formula	space group	theory	result
AuCrO2	C2/m	DFT (PBEsol)	volume of the conventional unit cell (8 atoms) 92.67 Å³
B2LaN2Y	Amm2	r2SCAN meta-GGA	unit cell volume (Z = 2) 157.6 Å³
AsP2Sc4	C2/c	r2SCAN meta-GGA	unit cell volume 594.2 Å³; number of atoms in the cell 28; volume per atom 21.22 Å³
MoSe4V	P-6m2	PBE+D3(BJ)	unit cell volume 116.9 Å³; number of atoms in the cell 6
Cu2Te	Fm-3m	r2SCAN meta-GGA	cell volume 229.0 Å³; number of atoms in the cell 12
Ir6Ge2Si	P-62m	PET-OMat-S (machine-learned potential)	unit cell volume 129.0 Å³; number of formula units Z 1
CaO3Si	P2_1/m	r2SCAN meta-GGA	conventional cell volume 393.0 Å³; number of formula units Z 6; volume per atom 13.10 Å³
BN2Ti4	P-1	r2SCAN meta-GGA	unit-cell volume 311.6 Å³; number of formula units Z 4
AgCd2InSe4	I-42m	DFT (PBEsol)	unit cell volume 443.2 Å³; number of formula units Z 2
Br3CsMg	P6_3/mmc	DFT (PBEsol)	conventional cell volume (Z = 2) 319.3 Å³; volume per atom 31.93 Å³
LiPtTiTl	F-43m	r2SCAN meta-GGA	cell volume (16 atoms) 260.6 Å³
AuCl	I4_1/amd	DFT (PBE)	unit cell volume 446.6 Å³; number of atoms in the cell 16; volume per atom 27.91 Å³